r²SCAN+rVV10 gives cadmium sulphide (R3m) (absolute temperature 300 K) a grain-interior phonon thermal conductivity parallel to a at 100 nm grain size of 4.7 W/(m K), a single-grain lattice thermal conductivity κl (b axis, 100 nm grain) of 4.7 W/(m K) and a grain-interior phonon thermal conductivity parallel to c at 100 nm grain size of 3.9 W/(m K). r²SCAN+rVV10 gives PbFCl-type barium fluoroiodide (absolute temperature 300 K) a grain-interior phonon thermal conductivity parallel to a at 100 nm grain size of 2.1 W/(m K), a single-grain lattice thermal conductivity κl (b axis, 100 nm grain) of 2.1 W/(m K) and a grain-interior phonon thermal conductivity parallel to c at 100 nm grain size of 1.2 W/(m K). r²SCAN+rVV10 predicts that CaSc₂Te₄ (P2/m) (absolute temperature 300 K) has a grain-interior phonon thermal conductivity parallel to a at 100 nm grain size of 3.4 W/(m K), a single-grain lattice thermal conductivity κl (b axis, 100 nm grain) of 4.2 W/(m K) and a grain-interior phonon thermal conductivity parallel to c at 100 nm grain size of 2.2 W/(m K). r²SCAN predicts that Ba₂CuZnO₂Se₂ (P3m1) (absolute temperature 300 K) has a grain-interior phonon thermal conductivity parallel to a at 100 nm grain size of 2.2 W/(m K), a single-grain lattice thermal conductivity κl (b axis, 100 nm grain) of 2.2 W/(m K) and a grain-interior phonon thermal conductivity parallel to c at 100 nm grain size of 0.99 W/(m K). r²SCAN+rVV10 predicts that As₂Te₂S (P1̄) (absolute temperature 300 K) has a grain-interior phonon thermal conductivity parallel to a at 100 nm grain size of 0.79 W/(m K), a single-grain lattice thermal conductivity κl (b axis, 100 nm grain) of 0.90 W/(m K) and a grain-interior phonon thermal conductivity parallel to c at 100 nm grain size of 0.56 W/(m K). r²SCAN+rVV10 predicts that RbCdCl3 (Pnma) (at 300 K) has a grain-interior phonon thermal conductivity parallel to a at 100 nm grain size of 0.61 W/(m K), a single-grain lattice thermal conductivity κl (b axis, 100 nm grain) of 1.1 W/(m K) and a grain-interior phonon thermal conductivity parallel to c at 100 nm grain size of 0.56 W/(m K). r²SCAN gives Mg₃Ti₂O₇ (Cmc2₁) (absolute temperature 600 K) a grain-interior phonon thermal conductivity parallel to a at 100 nm grain size of 2.3 W/(m K), a single-grain lattice thermal conductivity κl (b axis, 100 nm grain) of 2.7 W/(m K) and a grain-interior phonon thermal conductivity parallel to c at 100 nm grain size of 2.4 W/(m K). r²SCAN predicts that Cu₂CdSnSeS₃ (Cm) (absolute temperature 300 K) has a grain-interior phonon thermal conductivity parallel to a at 100 nm grain size of 2.6 W/(m K), a single-grain lattice thermal conductivity κl (b axis, 100 nm grain) of 2.4 W/(m K) and a grain-interior phonon thermal conductivity parallel to c at 100 nm grain size of 2.1 W/(m K). r²SCAN+rVV10 gives Y2Te3 (C2/m) (at 300 K) a grain-interior phonon thermal conductivity parallel to a at 100 nm grain size of 2.3 W/(m K), a single-grain lattice thermal conductivity κl (b axis, 100 nm grain) of 2.0 W/(m K) and a grain-interior phonon thermal conductivity parallel to c at 100 nm grain size of 1.9 W/(m K). r²SCAN+rVV10 predicts that AgIn₃P₂Te₂ (P4̄m2) (absolute temperature 300 K) has a grain-interior phonon thermal conductivity parallel to a at 100 nm grain size of 2.0 W/(m K), a single-grain lattice thermal conductivity κl (b axis, 100 nm grain) of 2.0 W/(m K) and a grain-interior phonon thermal conductivity parallel to c at 100 nm grain size of 0.56 W/(m K). r²SCAN gives BaLaBS4 (P21/m) (at 300 K) a grain-interior phonon thermal conductivity parallel to a at 100 nm grain size of 0.62 W/(m K), a single-grain lattice thermal conductivity κl (b axis, 100 nm grain) of 0.89 W/(m K) and a grain-interior phonon thermal conductivity parallel to c at 100 nm grain size of 0.81 W/(m K). r²SCAN gives BaAl2Si2O8 (C2/c) (at 300 K) a grain-interior phonon thermal conductivity parallel to a at 100 nm grain size of 1.9 W/(m K), a single-grain lattice thermal conductivity κl (b axis, 100 nm grain) of 1.5 W/(m K) and a grain-interior phonon thermal conductivity parallel to c at 100 nm grain size of 1.7 W/(m K). r²SCAN gives Zn₂GeSe₄ (I4̄2m) (absolute temperature 600 K) a grain-interior phonon thermal conductivity parallel to a at 100 nm grain size of 1.7 W/(m K), a single-grain lattice thermal conductivity κl (b axis, 100 nm grain) of 1.7 W/(m K) and a grain-interior phonon thermal conductivity parallel to c at 100 nm grain size of 2.9 W/(m K). r²SCAN+rVV10 gives Tl₂HfSe₃ (P2₁/m) (absolute temperature 300 K) a grain-interior phonon thermal conductivity parallel to a at 100 nm grain size of 0.43 W/(m K), a single-grain lattice thermal conductivity κl (b axis, 100 nm grain) of 0.96 W/(m K) and a grain-interior phonon thermal conductivity parallel to c at 100 nm grain size of 0.37 W/(m K). r²SCAN gives Mg₂SiSe₄ (Pnma) (absolute temperature 300 K) a grain-interior phonon thermal conductivity parallel to a at 100 nm grain size of 1.4 W/(m K), a single-grain lattice thermal conductivity κl (b axis, 100 nm grain) of 1.9 W/(m K) and a grain-interior phonon thermal conductivity parallel to c at 100 nm grain size of 2.7 W/(m K). r²SCAN+U gives MgIn₂VO₆ (P1) (absolute temperature 300 K) a grain-interior phonon thermal conductivity parallel to a at 100 nm grain size of 4.5 W/(m K), a single-grain lattice thermal conductivity κl (b axis, 100 nm grain) of 4.4 W/(m K) and a grain-interior phonon thermal conductivity parallel to c at 100 nm grain size of 4.3 W/(m K). r²SCAN+rVV10 predicts that MoSeS (P-3m1) (at 600 K) has a grain-interior phonon thermal conductivity parallel to a at 100 nm grain size of 19 W/(m K), a single-grain lattice thermal conductivity κl (b axis, 100 nm grain) of 19 W/(m K) and a grain-interior phonon thermal conductivity parallel to c at 100 nm grain size of 0.47 W/(m K). r²SCAN predicts that CaBiO₃ (R3) (absolute temperature 600 K) has a grain-interior phonon thermal conductivity parallel to a at 100 nm grain size of 1.6 W/(m K), a single-grain lattice thermal conductivity κl (b axis, 100 nm grain) of 1.6 W/(m K) and a grain-interior phonon thermal conductivity parallel to c at 100 nm grain size of 1.5 W/(m K). r²SCAN+rVV10 gives AgCuGa₂Te₂Se₂ (C2) (absolute temperature 300 K) a grain-interior phonon thermal conductivity parallel to a at 100 nm grain size of 1.3 W/(m K), a single-grain lattice thermal conductivity κl (b axis, 100 nm grain) of 1.1 W/(m K) and a grain-interior phonon thermal conductivity parallel to c at 100 nm grain size of 1.4 W/(m K). r²SCAN predicts that La₂ScInO₆ (P2₁/c) (absolute temperature 600 K) has a grain-interior phonon thermal conductivity parallel to a at 100 nm grain size of 1.9 W/(m K), a single-grain lattice thermal conductivity κl (b axis, 100 nm grain) of 1.7 W/(m K) and a grain-interior phonon thermal conductivity parallel to c at 100 nm grain size of 1.8 W/(m K). r²SCAN gives Mn₁₁Pd₂₁ (P4/mmm) (absolute temperature 600 K) (remark: metallic, and in good metals electrons carry most of the heat; the lattice part leaves out scattering by electrons, so may be too high) a grain-interior phonon thermal conductivity parallel to a at 100 nm grain size of 1.9 W/(m K), a single-grain lattice thermal conductivity κl (b axis, 100 nm grain) of 1.9 W/(m K) and a grain-interior phonon thermal conductivity parallel to c at 100 nm grain size of 2.1 W/(m K). r²SCAN+rVV10 predicts that ordered Cd₀.₅Zn₀.₅SnSb₂ (I4̄) (absolute temperature 600 K) has a grain-interior phonon thermal conductivity parallel to a at 100 nm grain size of 1.8 W/(m K), a single-grain lattice thermal conductivity κl (b axis, 100 nm grain) of 1.8 W/(m K) and a grain-interior phonon thermal conductivity parallel to c at 100 nm grain size of 1.6 W/(m K). r²SCAN gives Ga₂SiO₄F₂ (Pnma) (absolute temperature 600 K) a grain-interior phonon thermal conductivity parallel to a at 100 nm grain size of 3.9 W/(m K), a single-grain lattice thermal conductivity κl (b axis, 100 nm grain) of 3.8 W/(m K) and a grain-interior phonon thermal conductivity parallel to c at 100 nm grain size of 4.1 W/(m K). r²SCAN gives MnGa₂Se₂S₂ (P1) (absolute temperature 300 K) a grain-interior phonon thermal conductivity parallel to a at 100 nm grain size of 3.2 W/(m K), a single-grain lattice thermal conductivity κl (b axis, 100 nm grain) of 3.4 W/(m K) and a grain-interior phonon thermal conductivity parallel to c at 100 nm grain size of 4.6 W/(m K).